r²SCAN+rVV10 with HSE06 band edges gives carbon on the oxygen site (C<sub>O</sub>) in α-PbO [P4/nmm] (in the growth that favours it most) (remark: further charges may be stable) a formation energy with Fermi level at valence band top (charge +4) of 1.59 eV, a formation energy with Fermi level at valence band top (charge +3) of 1.63 eV, a formation energy with Fermi level at valence band top (charge +2) of 2.38 eV, a formation energy with Fermi level at valence band top (charge +1) of 3.65 eV, a formation energy with Fermi level at valence band top (charge 0) of 5.15 eV and a formation energy with Fermi level at valence band top (charge -1) of 5.92 eV.